1. LaBiHf2O7 (P3121): DFT-r2SCAN ΔH_f -3.25 eV atom⁻¹
2. Hg2Mo2TeO9 (P21/c): DFT-r2SCAN ΔH_f -1.51 eV atom⁻¹
3. HfTaN (P3m1): DFT-r2SCAN ΔH_f -1.22 eV atom⁻¹
4. InSb3S3Te3 (Pm): MACE-MPA-0 (machine-learned potential) (remark: doubtful: it includes the strain energy of another functional's geometry) ΔH_f -0.21 eV atom⁻¹
5. B4As3P (P-43m): DFT-r2SCAN ΔH_f -0.19 eV atom⁻¹
6. Y2Ir9B6 (P6/mmm): DFT-r2SCAN ΔH_f -0.66 eV atom⁻¹
7. Ta6AlGa (Amm2), 1 + 1 superlattice: DFT-PBEsol ΔH_f -0.15 eV atom⁻¹
8. Sc2TiN3 (P-3m1): TM (remark: doubtful: it includes the strain energy of another functional's geometry) ΔH_f -1.97 eV atom⁻¹